[r2SCAN meta-GGA] (H3O)2KAlF6 [Pa-3], at 300 K: frequency below which phonons contribute 50% of κ_L in 100 nm grains = 46 cm^-1, frequency below which phonons contribute 90% of κ_L in 100 nm grains = 223 cm^-1
[r2SCAN meta-GGA] LaBS3 [P2_1/m], temp. 300 K: frequency below which phonons contribute 50% of κ_L in 100 nm grains = 54 cm^-1, frequency below which phonons contribute 90% of κ_L in 100 nm grains = 212 cm^-1
[r2SCAN meta-GGA] Ca2LaNbO6 [Pc], at 300 K: frequency below which phonons contribute 50% of κ_L in 100 nm grains = 53 cm^-1, frequency below which phonons contribute 90% of κ_L in 100 nm grains = 309 cm^-1
[r2SCAN+U] Mn2CrTaO6 [R3], at 300 K: frequency below which phonons contribute 50% of κ_L in 100 nm grains = 71 cm^-1, frequency below which phonons contribute 90% of κ_L in 100 nm grains = 236 cm^-1
[r2SCAN meta-GGA] BaDy2PdO5 (barium dysprosium palladium oxide) [P4/mbm], temp. 300 K: frequency below which phonons contribute 50% of κ_L in 100 nm grains = 81 cm^-1, frequency below which phonons contribute 90% of κ_L in 100 nm grains = 338 cm^-1
[r2SCAN meta-GGA] copper iron tin selenide [I-42m], temp. 300 K: frequency below which phonons contribute 50% of κ_L in 100 nm grains = 45 cm^-1, frequency below which phonons contribute 90% of κ_L in 100 nm grains = 94 cm^-1
[r2SCAN meta-GGA] Ag2MnCr2S6 (silver manganese chromium sulfide) [C2/m], temp. 600 K: frequency below which phonons contribute 50% of κ_L in 100 nm grains = 109 cm^-1, frequency below which phonons contribute 90% of κ_L in 100 nm grains = 201 cm^-1
[r2SCAN meta-GGA] Gd3ZnAlS7 (gadolinium zinc aluminum sulfide) [P6_3], temp. 600 K: frequency below which phonons contribute 50% of κ_L in 100 nm grains = 42 cm^-1, frequency below which phonons contribute 90% of κ_L in 100 nm grains = 106 cm^-1
[r2SCAN+rVV10] LaHBr2 [P6_3/mmc], temp. 300 K: frequency below which phonons contribute 50% of κ_L in 100 nm grains = 59 cm^-1, frequency below which phonons contribute 90% of κ_L in 100 nm grains = 131 cm^-1
[r2SCAN meta-GGA] SrZnCr2O8 (strontium zinc chromium oxide) [R-3], temp. 300 K: frequency below which phonons contribute 50% of κ_L in 100 nm grains = 60 cm^-1, frequency below which phonons contribute 90% of κ_L in 100 nm grains = 286 cm^-1
[r2SCAN+rVV10] ZnBeTe2 (zinc beryllium telluride) [Pmn2_1], temp. 600 K: frequency below which phonons contribute 50% of κ_L in 100 nm grains = 64 cm^-1, frequency below which phonons contribute 90% of κ_L in 100 nm grains = 112 cm^-1
[r2SCAN meta-GGA] AgRu2(P2O7)2 [P-1], temp. 600 K: frequency below which phonons contribute 50% of κ_L in 100 nm grains = 121 cm^-1, frequency below which phonons contribute 90% of κ_L in 100 nm grains = 358 cm^-1
[r2SCAN meta-GGA] PtIn6Ge2O9 [Fm-3m], temp. 300 K: frequency below which phonons contribute 50% of κ_L in 100 nm grains = 54 cm^-1, frequency below which phonons contribute 90% of κ_L in 100 nm grains = 183 cm^-1
[r2SCAN+U] monocalcium ferrite [Pnma], temp. 600 K: frequency below which phonons contribute 50% of κ_L in 100 nm grains = 110 cm^-1, frequency below which phonons contribute 90% of κ_L in 100 nm grains = 260 cm^-1
[r2SCAN+U] ScVSbO6 [C2/c], temp. 600 K: frequency below which phonons contribute 50% of κ_L in 100 nm grains = 88 cm^-1, frequency below which phonons contribute 90% of κ_L in 100 nm grains = 269 cm^-1
[r2SCAN meta-GGA] Mg2GaPN4 [Pmn2_1], temp. 600 K: frequency below which phonons contribute 50% of κ_L in 100 nm grains = 122 cm^-1, frequency below which phonons contribute 90% of κ_L in 100 nm grains = 318 cm^-1
[r2SCAN+U] SrFe2(SO3)4 [P2/m], at 600 K: frequency below which phonons contribute 50% of κ_L in 100 nm grains = 61 cm^-1, frequency below which phonons contribute 90% of κ_L in 100 nm grains = 245 cm^-1
[r2SCAN meta-GGA] CaCu2O4 [Pmna], at 600 K: frequency below which phonons contribute 50% of κ_L in 100 nm grains = 92 cm^-1, frequency below which phonons contribute 90% of κ_L in 100 nm grains = 281 cm^-1
[r2SCAN meta-GGA] jadeite (NaAlSi2O6) [C2/c], temp. 300 K: frequency below which phonons contribute 50% of κ_L in 100 nm grains = 132 cm^-1, frequency below which phonons contribute 90% of κ_L in 100 nm grains = 388 cm^-1
[r2SCAN meta-GGA] cupric tungstate [P-1], temp. 600 K: frequency below which phonons contribute 50% of κ_L in 100 nm grains = 53 cm^-1, frequency below which phonons contribute 90% of κ_L in 100 nm grains = 281 cm^-1
[r2SCAN meta-GGA] paracelsian-type SrGa2Si2O8, temp. 600 K: frequency below which phonons contribute 50% of κ_L in 100 nm grains = 49 cm^-1, frequency below which phonons contribute 90% of κ_L in 100 nm grains = 165 cm^-1
[r2SCAN meta-GGA] RbEuO2 [R-3m], at 300 K: frequency below which phonons contribute 50% of κ_L in 100 nm grains = 86 cm^-1, frequency below which phonons contribute 90% of κ_L in 100 nm grains = 167 cm^-1
[r2SCAN+U] perovskite calcium manganese oxide [Pnma], temp. 600 K: frequency below which phonons contribute 50% of κ_L in 100 nm grains = 109 cm^-1, frequency below which phonons contribute 90% of κ_L in 100 nm grains = 352 cm^-1
[r2SCAN meta-GGA] Cu2ScInO4 [P-3m1], at 600 K: frequency below which phonons contribute 50% of κ_L in 100 nm grains = 84 cm^-1, frequency below which phonons contribute 90% of κ_L in 100 nm grains = 254 cm^-1